DFT results

Na2AuInCl6 [#1] by r²SCAN+rVV10 => VBM-referenced center of mass of the occupied Cl 3p partial DOS -2.31 eV
Cd3In4Cl10 [#139] by r²SCAN+rVV10 => VBM-referenced center of mass of the occupied Cl 3p partial DOS -2.15 eV
AuInS2 [#166] by r2SCAN meta-GGA => VBM-referenced center of mass of the occupied S 3p partial DOS -2.92 eV
Rb2TlMg2Br7 [#139] by r²SCAN+rVV10 => VBM-referenced center of mass of the occupied Br 4p partial DOS -1.38 eV
Rb2Ag2ThSe4 [#12] by r²SCAN+rVV10 => VBM-referenced center of mass of the occupied Th 5f partial DOS -1.45 eV, Se 4p orbital occupancy per atom 4.8, VBM-referenced center of mass of the occupied Se 4p partial DOS -2.30 eV
RbTlInCl6 [P312] by r²SCAN+rVV10 => VBM-referenced center of mass of the occupied In 5s partial DOS -7.34 eV, In 5p orbital occupancy per atom 1.4, Cl 3p orbital occupancy per atom 5.5, VBM-referenced center of mass of the occupied Cl 3p partial DOS -2.74 eV
BaAg2ZrS4 [#23] by r²SCAN+rVV10 => VBM-referenced center of mass of the occupied S 3p partial DOS -3.49 eV
Fr3BAsP [#9] by r²SCAN+rVV10 => VBM-referenced center of mass of the occupied P 3p partial DOS -1.54 eV